DFT results

| formula | space group | method | unit cell volume [Å³] | number of formula units Z |
|---|---|---|---|---|
| Pb4SSe3 | Pmm2, orthorhombic | PET-OMAD-S (machine-learned potential) | 222.3 | 1 |